Simulation summary

crystal & space group & theory & remark & net moment [μB/formula unit] \\
\hline
Zr2FeCoIr2Al2 & P-4m2 & r2SCAN meta-GGA & - & 0.00 \\
FeP & I4$_{1}$md, #109 & LDA (VWN) & another spin order may be lower & 0.99 \\
V$_{5}$Te$_{8}$ & C2/m, #12 & r2SCAN+rVV10 & - & 9.18 \\
CaAuGaO4 & Pna21 & r2SCAN meta-GGA & - & 0.00 \\
monoclinic VLiO$_{3}$ & - & r2SCAN+U & - & 0.00 \\
CrBiCa$_{2}$O$_{6}$ & Cmc2$_{1}$, #36 & r2SCAN+U & the magnetic order is undecided & 1.0 \\
Ba9B60O20 & C2 & r2SCAN meta-GGA & - & 0.00 \\
NbNaO$_{2}$ & P6$_{3}$/mmc, #194 & r2SCAN meta-GGA & - & 0.00 \\
LuHS & P$\bar{6}$m2, #187 & r2SCAN meta-GGA & - & 0.00 \\
Ca2CoTaO6 & P21/c & r2SCAN meta-GGA & - & 0.00 \\
RbLi2YF6 & P21 & r2SCAN meta-GGA & - & 0.00 \\
C15 Co$_{2}$La & Fd$\bar{3}$m, #227 & DFT (PBEsol) & doubtful: two programs disagree under PBEsol & 0.28 \\
SbBO$_{4}$ & I4$_{1}$/amd, #141 & HSE06 hybrid DFT & - & 0.00 \\
Sr2CaZr3O9 & P4/mmm & r2SCAN+rVV10 & - & 0.00 \\
aluminum ruthenium vanadium oxide (Al2RuVO6) & No. 2 & r2SCAN+U & the magnetic order is undecided & 0.00 \\
Au$_{2}$GeMoO$_{6}$ & P2$_{1}$/m, #11 & r2SCAN meta-GGA & - & 0.00 \\
H$_{9}$O$_{49}$PbFe$_{5}$S$_{12}$ & P1, #1 & r2SCAN+U & the magnetic order is undecided & 5.00 \\
CoCdF$_{4}$ & P4/mmm, #123 & r2SCAN meta-GGA & - & 0.00 \\
CoRb$_{2}$Se$_{2}$ & Ibam, #72 & r2SCAN+rVV10 & - & 0.00 \\
CuSrIO$_{6}$ & P312, #149 & r2SCAN+rVV10 & - & 0.00 \\
PbPd$_{2}$Dy$_{2}$ & P4/mbm, #127 & r2SCAN meta-GGA & 4f moments left out & 0.00 \\
Li2PtIn & P4/nmm & r2SCAN meta-GGA & - & 0.00 \\
Cd$_{6}$Ni$_{3}$RhCo$_{2}$ & Immm, #71 & r2SCAN meta-GGA & another spin order may be lower & 3.47 \\
K$_{3}$Au$_{2}$C$_{2}$N$_{2}$ & C2/m, #12 & r2SCAN meta-GGA & - & 0.00 \\